FeInV2O8 [C2/m] by harmonic phonons (r²SCAN+U, with PBEsol+U's Born charges) → high-to-low edge ratio of the lowest vibrational band gap in r2SCAN with a Hubbard U correction (1 if no gap exists) 1.27, zero-point energy (r2SCAN+U) 74.0 meV per atom, S_vib (298 K, r2SCAN+U) 220 J/(mol K), C_V at 298 K (harmonic, r²SCAN+U) 218 J/(mol K)